compound; symmetry; case; functional; remark; result
olivine NaYGeO4; -; holes in the valence band; r2SCAN with spin–orbit coupling; -; "S (600 K, doping 1e+18 cm⁻³) 762 μV K⁻¹; S (600 K, doping 1e+19 cm⁻³) 563 μV K⁻¹; S (600 K, doping 1e+20 cm⁻³) 365 μV K⁻¹; S (600 K, doping 1e+21 cm⁻³) 169 μV K⁻¹"
monoclinic C17H19NO2; P21; -; r2SCAN+rVV10; -; elastic constant C46 0.9 GPa
trigonal lithium thorium iodide Li2ThI6; P321; -; r2SCAN+rVV10; -; cell volume per atom 37 Å³/atom
PtScF7; P21/c; -; r2SCAN; -; "Pt 5d orbital occupancy per atom 7.3; normalized first moment of the occupied Pt 5d projected density of states about the VBM -3.29 eV; Sc 3d orbital occupancy per atom 0.9; normalized first moment of the occupied Sc 3d projected density of states about the VBM -4.31 eV; F 2p orbital occupancy per atom 5.5; normalized first moment of the occupied F 2p projected density of states about the VBM -3.55 eV"
amorphous Hf33.33O66.67; -; Y on the Hf site (Y_{Hf}); HSE06; "this method missed its lab check; a learned potential made the glass"; standard deviation of the vertical 0 → -1 trap level above the valence band edge, taken over sites 0.32 eV
wurtzite ZnO; -; S on the O site next to a missing Zn atom (S_{O}–v_{Zn}); HSE06; "S_O–v_Zn can rearrange into a lower defect; shallow levels aren't counted"; lowest stable q -2 e
orthorhombic Sn2PbSiO8; Imm2; -; PBEsol; -; calculated band-gap energy 0.5 eV
hexagonal Pa-Pt-Al compound PaPt2Al; P63/mmc; -; r2SCAN; -; "density ρ 14.23 g cm⁻³; energy relative to competing phases -28 meV atom⁻¹; E_coh per atom 6.45 eV per atom; total DOS at the Fermi energy 0.67 per eV per atom"
MgIrPtB; Amm2; -; r2SCAN; -; cell volume per atom 13 Å³/atom
defect chalcopyrite CdAl2Se4; I-4; at 300 K; r2SCAN+rVV10; -; "median heat-carrier MFP 94 nm; median velocity of the phonons responsible for heat conduction 2.1 km/s; median τ of heat-carrying phonons 37 ps"
trigonal potassium calcium titanium telluride K4CaTi4Te9; P3m1; -; r2SCAN; -; cell volume per atom 31 Å³/atom
InxGa1−xAs (x = 0.375)/In0.3125Al0.375Ga0.3125As heterojunction on a (001) In0.375Ga0.625As substrate; -; -; HSE06 with spin–orbit coupling; -; "CBO (In0.3125Al0.375Ga0.3125As − In0.375Ga0.625As) 0.388 eV; VBO (In0.375Ga0.625As − In0.3125Al0.375Ga0.3125As) 0.201 eV; calculated band gap Eg of In0.375Ga0.625As 0.743 eV; calculated band gap Eg of In0.3125Al0.375Ga0.3125As 1.33 eV"
Hf2InC; R3m; -; PET-OMAD-S (machine-learned potential); -; ΔEf -0.8 eV per atom
NaZnCrO4; I-4; -; r2SCAN+U; -; total magnetic moment per atom 0.1 Bohr magnetons per atom
rhombohedral strontium lanthanum scandium telluride Sr3La3ScTe8; R-3m; -; r2SCAN+rVV10; -; density of states at the Fermi level with spin-orbit coupling 0.38 per eV per atom
GaN covered by a-Si0.9Al0.1O1.95; -; -; dielectric-dependent PBE0; a learned potential made the glass; calculated band-gap energy of the gate insulator 9.318 eV